Calculated properties

At the DFT-r2SCAN level, Zn$_2$SnS$_2$Se (P3m1, No. 156) shows a min. optical phonon freq. at Γ (imag. as negative) of 16.18 cm⁻¹, an average high-frequency dielectric constant of 6.011 and a n$_∞$ (orientational average) of 2.452. According to DFT-r2SCAN, Sr$_4$Rh$_3$Zn (Pmm2, No. 25) has a C11 of 93.0 GPa, a C12 of 17.5 GPa, a C13 of 34.0 GPa, a C22 of 67.6 GPa, a C23 of 30.7 GPa and a C33 of 49.4 GPa. At the r2SCAN+SOC level, HfNb3V2N6 (P3m1) shows an average volume per atom of 10.1 Å^3/atom. According to PET-OMat-S (machine-learned potential), Mn$_2$Co$_4$AlGe (P4/mmm, No. 123) (1:1 superlattice) has an average volume per atom of 11.6 Å^3/atom. At the DFT-HSE06 level, Cs$_2$K$_2$LiInSn$_3$ (Cc, No. 9) shows a theoretical band-gap energy of 1.08 eV. According to DD-r2SCANH, rock salt magnesium sulfide has a smallest vertical gap relative to the band gap E$_g$, both from DD-r2SCANH of 1.14 eV. According to DFT-r2SCAN, NaLi$_2$GdBi$_2$ (P$\bar{3}$m1, No. 164) has an E above hull of 0.0 meV per atom, an atomization energy per atom of 2.91 eV atom⁻¹, a D$_{calc}$ of 6.91 g/cc and a heat of formation with spin-orbit effects included of -0.753 eV atom⁻¹. According to DFT-r2SCAN, NbMnFe (Imma, No. 74) has a C44 of 102 GPa, a C55 of 103 GPa and a C66 of 83.8 GPa. According to DFT-r2SCAN, La$_2$MnAuC (P4/mmm, No. 123) has an average volume per atom of 22.4 Å^3/atom. According to SevenNet-0+D3(BJ) (machine-learned potential), ordered YOI$_{0.75}$Br$_{0.25}$ (Cm, No. 8) has a min. optical phonon freq. at Γ (imag. as negative) of -43.13 cm⁻¹. According to DFT-PBEsol, K2SnNb3O9 (P3m1) has an average volume per atom of 12.9 Å^3/atom. At the DFT-r2SCAN level, BaRhPtSn$_2$ (P4/nmm, No. 129) shows a net magnetic moment μ of 0.02 μB per atom. At the PBEsol with spin–orbit coupling level, La$_3$NiPt$_2$In$_3$ (P$\bar{6}$2m, No. 189) shows a plasma frequency of 3.0 eV, an rms electron speed at E$_F$ of 0.29 ×10⁶ m/s, an electron–phonon coupling-weighted log-average phonon energy ħω_log of 11 meV, a ħω̄_2 of 12 meV, a λ⟨(ħω)²⟩ of 90 meV² and a phonon energy ħω where cumulative λ(ω) reaches λ/2 of 11 meV. According to DFT-r2SCAN, CuVTe2 (P21/m) has a DOS at E$_F$ with SOC of 0.19 per eV per atom. According to DFT-r2SCAN, PtAu2 (C2/m) has a closest Pt–Pt contact distance of 2.77 Å and a closest Au–Au contact distance of 2.82 Å. Measurements on K4Nb6O17 (Pna21) find a band gap of 3.3 eV (approximate value). At the HSE06+D3 level, tetrapotassium hexaniobate (Pna2$_1$, No. 33) shows a theoretical direct gap E$_g$^dir of 4.45 eV. According to PET-OMat-S (machine-learned potential), In$_5$AgSeS$_7$ (R3m, No. 160) has an elastic tensor component C$_{44}$ of 15.60 GPa, a ν (Hill average) of 0.358, a longitudinal sound speed in the polycrystalline material of 4.138 km s⁻¹, a S-wave velocity of the polycrystalline material of 1.948 km s⁻¹ and a Debye temperature (elastic) of 225.7 K. According to DFT-r2SCAN, YAuOTe (Cmme, No. 67) has a Pugh's ductility index (B/G) of 2.15, a longitudinal sound velocity of 3.97 km s⁻¹, a transverse elastic wave velocity v$_t$ of 2.13 km s⁻¹, an average elastic wave velocity v$_m$ of 2.38 km s⁻¹, a θ$_D$ of 257 K and a κ$_L$,min of 0.60 W/m·K. At the DFT-r2SCAN level, CaAgRuF$_6$ (P4$_2$nm, No. 102) shows an occupation n_4d per Ag atom of 9.9, a band center ε_4d − E$_{VBM}$ of occupied Ag states of -1.88 eV, an occupation n_4d per Ru atom of 6.0, a band center ε_4d − E$_{VBM}$ of occupied Ru states of -2.39 eV, an occupation n_2p per F atom of 5.7 and a band center ε_2p − E$_{VBM}$ of occupied F states of -5.53 eV. According to r2SCAN+rVV10, Ni$_3$P(100)/PtGeSe(010) has a shortest nearest-neighbour distance across the interface of 2.19 Å and an interfacial dipole of -0.37 eV. At the DFT-r2SCAN level, Tm$_2$Ni$_2$Sn (P4/mbm, No. 127) shows a real part of the dielectric constant at a wavelength of 633 nm of -2.0 and an imaginary dielectric function ε$_2$(633 nm) of 19. According to DFT-r2SCAN, SrCaYBiO$_6$ (P$\bar{1}$, No. 2) (300 K) has a phononic part of the thermal conductivity for heat flow along the crystallographic a axis of 2.3 W/m·K, a lattice contribution to the b-axis thermal conductivity of 2.1 W/m·K and a lattice part of the thermal conductivity along c of 2.4 W/m·K. According to DFT-PBEsol, PbCdOCl$_2$(010) (P2$_1$/c, No. 14) (film thickness 12.1 Å) has a VBM depth below vacuum of 6.94 eV. At the HSE06 with spin–orbit coupling level, ZnPt$_3$O$_6$ (Cmmm, No. 65) shows an intrinsic Seebeck coefficient at 600 K with DOS scattering of -338 μV K⁻¹ and an intrinsic Seebeck coefficient at 900 K with DOS scattering of 218 μV K⁻¹.